DFT results

GeSbTe3 (space group R-3); r2SCAN+SOC; magnitude of the valence-band spin splitting: 0.00 meV; k-linear spin-splitting coefficient of the valence band: 0.00 eV Å; CB spin splitting: 0.00 meV; spin-splitting strength α in the conduction band: 0.00 eV Å
In2Ni4PrLa (space group C2/m); MACE-MPA-0 (machine-learned potential); K0: 71 GPa